DFT results

Q: What does r²SCAN, of the electrons alone, at long wavelengths give for RbYHgS3 (No. 11)?
A: The birefringence is 0.363 and the refraction index is 2.138.